Simulation summary

Compound	Space group	Case	Functional	Remark	Result	experiment
Lu₆Ge₄O₁₇	P2/c	Lu-site Zr, site 4g at 0.33 0.41 0.69, in the growth that favours it most	r2SCAN with HSE06 band edges	-	formation energy with Fermi level at valence band top (charge +1) -2.80 eV; formation energy with Fermi level at valence band top (charge -1) 5.62 eV	-
MnPt₅	C2/m	-	r²SCAN	-	shear modulus 77.1 GPa; Young's modulus 209 GPa; Poisson ratio 0.35; density 18.9 g/cm³; hydrostatic bulk modulus 237 GPa; universal anisotropy index 0.38	-
Ta₃O₆N	Cm	-	r2SCAN+rVV10	-	volume 14 Å³ per atom	-
Fr₃Ca₂H₇	I4/mmm	-	r²SCAN	-	mean Bader basin volume (Fr) 43.0 Å³; mean Bader basin volume (Ca) 14.7 Å³; mean Bader basin volume (H) 15.9 Å³	-
HgCd₃Te₄	Amm2	on the lattice of HgZn3Te4	HSE	-	calculated band gap 1.4 eV	Cd0.75Hg0.25Te (alloy, F-43m): optical gap 1.03 eV (film, electrodeposited, annealed at 300 C, optical absorption)
TmMoO4F	P21/c	-	r2SCAN shifted to the HSE06 gap	4f levels left out	onset of direct absorption at 1 per μm 5.36 eV; calculated onset above band gap 0.13 eV; onset of direct absorption at 10 per μm 5.42 eV; direct absorption at 589 nm 0.00 per μm; efficiency of an ideal solar cell 0.5 μm thick by direct absorption 0.0 %	-
CaPd₉Bi₂	P4/mmm	-	r²SCAN	-	unscreened plasma energy of free electrons 2.71 eV; plasmonic quality −ε1/ε2 at 633 nm 0.10; sunlight absorbed by an opaque piece 38 %; daylight through a 10 nm film 16 %; width of hyperbolic range 0.00 eV; mean interband ε2 from 800 to 2500 nm 45	-
BaIn₂Te₂S₂	Cccm	at 300 K	r2SCAN+rVV10	-	median speed (heat carriers along the best direction) 1.4 km/s; median lifetime (heat carriers along the best direction) 12 ps	-
BaCuF₅	C2/m	-	r²SCAN	-	elastic constant (C44) 55.8 GPa; elastic constant (C55) 28.5 GPa; elastic constant (C66) 23.0 GPa; elastic constant (C15) 13.9 GPa; elastic constant (C25) -8.7 GPa; elastic constant (C35) -15.0 GPa	-
MgHg3SSe3	P3m1	-	GGA-PBEsol	without LO-TO splitting	highest zone-center phonon 283 cm⁻¹	-
Cu6MnTaS8	P-4m2	-	r²SCAN	-	log moment slope with log volume 0.15; hydrostatic bulk modulus 43.2 GPa	-
chalcopyrite ZnGeAs₂	-	Ge-site Al	r2SCAN with HSE06 band edges	-	transition level above valence band (0/-1) 0.01 eV; transition level below conduction band (0/-1) 1.02 eV	-